crystal; space group; case; functional; remark; result
AgVS2; P-6m2, no. 187; -; r2SCAN; -; "energy above the ground-state hull 6 meV per atom; E_coh 4.18 eV atom⁻¹; volumetric mass density 5.30 g/cm³"
Ba2Ho(BO3)2Cl; P21/m, no. 11; -; HSE06; -; "ε_inf 3.01; index of refraction (n) 1.73; double refraction 0.085; below-bandgap Fresnel reflectance 0.072; electronic polarizability volume 18.2 Å³ per formula unit"
ErTiSi; P4/nmm, no. 129; -; r2SCAN; -; "color coordinate L* 75; CIE a* 2; CIELAB b* (+ yellow, − blue) -4; metric chroma C*ab 4"
BaNiF6; R-3m, no. 166; -; HSE06; -; "calculated direct band gap 4.02 eV; calculated band-gap energy (incl. SOC) 4.01 eV"
Rb4SnGeSe6; P1, no. 1; -; r²SCAN+rVV10; -; "4p orbital population per Rb atom (occupied states) 6.0; occupied Rb 4p band center relative to the valence band maximum -10.15 eV; 5s orbital population per Sn atom (occupied states) 1.2; occupied Sn 5s band center relative to the valence band maximum -7.55 eV; 5p orbital population per Sn atom (occupied states) 2.1; 4s orbital population per Ge atom (occupied states) 1.3"
KNb4O5F; P4/mmm, no. 123; -; PBEsol+DMFT at 600 K, paramagnetic; -; "m*/m_DFT from DMFT 1.16; DMFT electronic specific heat coefficient per formula unit 7.7 mJ/(mol K²); instantaneous local moment from dynamical mean-field theory 1.537 μ_B; DMFT local moment m_loc on long timescales 0.15 μ_B; Eg (DMFT, paramagnetic) 0.0 eV"
TiSi2(010) (Fddd)/ZnSnAs2(110) Schottky contact; -; -; r²SCAN+rVV10 with HSE06 band edges; this method failed a lab check: a barrier's change between two metals on one substrate; "φBn 0.0528 eV; φBp 0.591 eV"
C3H3InO6; P63, no. 173; excess electron self-trapped as a small polaron; r²SCAN+rVV10; -; "trapping energy E_trap 1.42 eV; energy level below the conduction band minimum 3.51 eV; distortion energy E_dist 2.09 eV"